Simulation summary

ScRu5Ga4 in P4/mmm | r2SCAN meta-GGA | volume of the conventional unit cell 140.7 Å³ | number of formula units Z 1
LuInO3 in Ibca | r2SCANh | unit cell volume (80 atoms) 1077 Å³ | volume per atom 13.46 Å³